{"formula": "ZrTa2N", "sg": "P4/nmm", "case": "(100) surface, 6.6 Å film", "xc": "r2SCAN", "average nearest-neighbor distance [Å]": 2.286, "film thickness measured between the outermost atomic centers [Å]": 4.987, "closest atom–atom distance [Å]": 1.952}
{"formula": "delafossite LaCuO2", "sg": "R-3m", "case": "+3% uniaxial strain along [11-20]", "xc": "MS1", "strain-induced change in total energy [meV per atom]": 5.702, "longitudinal stress in uniaxial tension (+) or compression (−) [GPa]": 3.369}
{"formula": "Co3 Ir2", "sg": "C2/m", "xc": "r2SCAN", "percentage change in lattice constant a for a volume change of 1%": 0.37, "percent change in lattice parameter b per 1% change in volume": 0.28, "Δc/c_0 in percent at a ΔV/V_0 of 1%": 0.45}
{"formula": "Mo2GaC MAX phase", "sg": "P63/mmc", "xc": "r2SCAN", "G-modulus [GPa]": 101, "E [GPa]": 261, "Poisson's ratio (μ)": 0.29, "mass density [g/cm3]": 8.58, "bulk modulus [GPa]": 202, "A^U": 0.64, "lab value": "density 8.79 g/cm³ (theoretical density from lattice parameters)"}
{"formula": "Ag4SnSb", "sg": "P4/mmm", "case": "+1.5% biaxial strain in the (110) plane", "xc": "PET-MAD-S 1.6 (machine-learned potential)", "strain-induced change in total energy [meV per atom]": 2.484, "mean in-plane stress σ_∥ (positive = tensile) [GPa]": 1.274}
{"formula": "Cd1 In1 P1 S1", "sg": "R3m", "case": "missing indium atom", "xc": "r²SCAN+rVV10 with HSE06 band edges", "remark": "further charges may be stable", "number of unpaired electrons in the +3 charge state": 0.00, "number of unpaired electrons in the +1 charge state": 0.00, "number of unpaired electrons in the -1 charge state": 0.00, "number of unpaired electrons in the -2 charge state": 1, "number of unpaired electrons in the -3 charge state": 0.00}
{"formula": "Ag1 F6 Fr2 Ni1", "sg": "I4/mmm", "xc": "r²SCAN+U", "m*_DOS (electrons) [m_e]": 3.8, "electron effective density of states (Nc) at room temperature [cm^-3]": 1.8e+20, "CB1–CB2 separation within the CBM spin channel [eV]": 4.90, "energy of the opposite-spin conduction band minimum above the CBM [eV]": 3.33, "effective hole mass [m_e]": 1.6, "DOS effective mass m*_DOS (holes) [m_e]": 1.9}
{"formula": "Ir1 Nb3", "sg": "Pm-3n", "case": "cobalt-on-niobium substitution, 1 in 24", "xc": "MACE-MPA-0 (machine-learned potential)", "substitution energy [eV]": 1.0}
{"formula": "F-43m SiC(110) with a R-3m Bi2Se3(0001) overlayer", "xc": "r²SCAN+rVV10 with HSE06 band edges", "valence band lineup (film measured from the substrate) [eV]": 0.50}
{"formula": "Au1 Bi1 O3", "sg": "Cmcm", "xc": "r2SCAN", "theoretical energy band gap [eV]": 0.1}
{"formula": "B2 Ir1 W2", "sg": "Immm", "xc": "r2SCAN", "formation energy per atom [eV/atom]": -0.3}
{"formula": "P63/m Si3N4(11-20) on P42/mnm GeO2(100)", "xc": "r²SCAN+rVV10 with HSE06 band edges", "valence band lineup (film measured from the substrate) [eV]": 0.17, "conduction band lineup (film measured from the substrate) [eV]": 2.21}
{"formula": "PtZn8", "sg": "I4/mmm", "xc": "r2SCAN", "G-modulus [GPa]": 32.7, "E [GPa]": 89.5, "Poisson's ratio (μ)": 0.37, "mass density [g/cm3]": 9.47, "bulk modulus [GPa]": 114, "A^U": 0.04}
{"formula": "Ca1 P1 Sb1 Sr1 Zn1", "sg": "Cmc21", "case": "at 600 K", "xc": "r²SCAN+rVV10", "phononic part of the thermal conductivity for heat flow along the crystallographic a axis [W m⁻¹ K⁻¹]": 1.3, "lattice thermal conductivity along [010] [W m⁻¹ K⁻¹]": 0.65, "lattice part of the thermal conductivity along c [W m⁻¹ K⁻¹]": 0.75}
{"formula": "Be3 Nb2 Pd1", "sg": "P63/mmc", "xc": "r2SCAN", "formation energy per atom [eV/atom]": -0.3}
{"formula": "B6 Ba6 O18 Sr1 Zr1", "sg": "R-3", "case": "hole carriers", "xc": "r²SCAN with spin–orbit coupling", "remark": "The holes are so heavy that they may hop rather than move in bands, which the calculation assumes", "Seebeck coefficient S at T = 600 K and doping concentration 1e+18 cm⁻³ [μV/K]": 797, "Seebeck coefficient S at T = 600 K and doping concentration 1e+19 cm⁻³ [μV/K]": 598, "Seebeck coefficient S at T = 600 K and doping concentration 1e+20 cm⁻³ [μV/K]": 400, "Seebeck coefficient S at T = 600 K and doping concentration 1e+21 cm⁻³ [μV/K]": 199}
{"formula": "MgNi3Rh3P4", "sg": "P-6m2", "xc": "r2SCAN", "second-order elastic constant C11 [GPa]": 310, "second-order elastic constant C12 [GPa]": 159, "second-order elastic constant C13 [GPa]": 157, "second-order elastic constant C33 [GPa]": 266, "second-order elastic constant C44 [GPa]": 55.0}
{"formula": "Ir2 La1 Sc1 Zr1", "sg": "I-4m2", "xc": "r2SCAN", "second-order elastic constant C11 [GPa]": 131, "second-order elastic constant C12 [GPa]": 123, "second-order elastic constant C13 [GPa]": 102, "second-order elastic constant C33 [GPa]": 174, "second-order elastic constant C44 [GPa]": -0.3, "second-order elastic constant C66 [GPa]": 32.0}
{"formula": "As4 Hf1 Pd4 Ti2", "sg": "Pm", "xc": "HSE06 with spin–orbit coupling", "300 K undoped thermopower along the axis of third-highest σ [μV/K]": -12, "600 K undoped thermopower along the axis of third-highest σ [μV/K]": -19, "900 K undoped thermopower along the axis of third-highest σ [μV/K]": -23}
{"formula": "In2 Mg1 S3 Se1", "sg": "P1", "xc": "r2SCAN", "static k value": 8}
{"formula": "Gd2MgO2Se2", "sg": "P42/nmc", "xc": "HSE06", "theoretical energy band gap [eV]": 3.4}
{"formula": "(20-1)-oriented O6 Ru1 Sr2 Zn1 surface", "sg": "C2/m", "case": "top layer a half layer of Zn, then SrO2", "xc": "r2SCAN", "site-projected magnetic moment of the outermost Ru atoms [μB]": 0.89}
{"formula": "Se3 Y2", "sg": "C2/m", "case": "hole carriers", "xc": "r²SCAN with spin–orbit coupling", "Seebeck coefficient S at room temperature and doping concentration 1e+18 cm⁻³ [μV/K]": 464, "Seebeck coefficient S at room temperature and doping concentration 1e+19 cm⁻³ [μV/K]": 274, "Seebeck coefficient S at room temperature and doping concentration 1e+20 cm⁻³ [μV/K]": 121, "Seebeck coefficient S at room temperature and doping concentration 1e+21 cm⁻³ [μV/K]": 35}
{"formula": "C6 Cs2 N9 Na1", "sg": "P63/m", "xc": "r2SCAN", "electric field gradient V_zz at Cs [×10²¹ V/m²]": 1.52, "asymmetry parameter of the electric field gradient at Cs": 0.00, "absolute value of eQV_zz/h at the cesium nucleus [MHz]": 0.126, "highest nuclear quadrupole resonance frequency of cesium [MHz]": 0.027, "electric field gradient V_zz at Na [×10²¹ V/m²]": 0.00, "electric field gradient V_zz at C [×10²¹ V/m²]": -2.86}
{"formula": "Bi2 Mg1 O6 Sn1", "sg": "R3", "xc": "r2SCAN", "m*_DOS (electrons) [m_e]": 1.6, "electron effective density of states (Nc) at room temperature [cm^-3]": 5.3e+19, "energy difference between the first and second conduction bands [eV]": 1.02, "effective hole mass [m_e]": 3.3, "DOS effective mass m*_DOS (holes) [m_e]": 8.6, "valence-band effective DOS at room temperature [cm^-3]": 6.3e+20}
{"formula": "Cu2 Hf1 In1", "sg": "Fm-3m", "case": "neutral missing copper atom, Cu-rich", "xc": "r2SCAN", "unrelaxed formation energy E_f [eV]": 0.52, "net moment change [μB]": 0.0}
{"formula": "Al1 Ca2 Ir2 Mg1", "sg": "Ibam", "case": "193Ir Mössbauer resonance", "xc": "r2SCAN", "isomer shift (IS) at the Ir site relative to Ir metal [mm/s]": 1.75}
{"formula": "P63/mmc Nb2AlC(0001)/P6322 CaTa4O11(10-12) stack", "xc": "r²SCAN+rVV10", "shortest interatomic distance across the interface [Å]": 2.01, "interface dipole [eV]": 1.11}
{"formula": "Heusler SmAg2In", "xc": "r2SCAN", "imaginary part of the interband dielectric function at 0.5 eV": 16, "imaginary part of the interband dielectric function at 0.75 eV": 26, "imaginary part of the interband dielectric function at 1 eV": 25, "imaginary part of the interband dielectric function at 1.25 eV": 20, "imaginary part of the interband dielectric function at 1.5 eV": 17, "imaginary part of the interband dielectric function at 2 eV": 22}
{"formula": "Ca1 O11 P4", "sg": "Cmce", "xc": "r²SCAN with spin–orbit coupling", "valence-band spin splitting Δ_v [meV]": 0.00, "linear spin-splitting coefficient for holes [eV Å]": 0.00, "CB spin splitting [meV]": 0.00, "conduction-band spin-splitting coefficient α [eV Å]": 0.00}
{"formula": "Ca2 O8 P2 Sr1", "sg": "R-3m", "case": "hole carriers", "xc": "r²SCAN with spin–orbit coupling", "Seebeck coefficient S at room temperature and doping concentration 1e+18 cm⁻³ [μV/K]": 726, "Seebeck coefficient S at room temperature and doping concentration 1e+19 cm⁻³ [μV/K]": 528, "Seebeck coefficient S at room temperature and doping concentration 1e+20 cm⁻³ [μV/K]": 332, "Seebeck coefficient S at room temperature and doping concentration 1e+21 cm⁻³ [μV/K]": 154}
{"formula": "Ba4 Mg1 O12 Sn3", "sg": "Im-3m", "xc": "r2SCAN", "G-modulus [GPa]": 68.1, "E [GPa]": 174, "Poisson's ratio (μ)": 0.28, "mass density [g/cm3]": 6.56, "bulk modulus [GPa]": 131, "A^U": 0.01}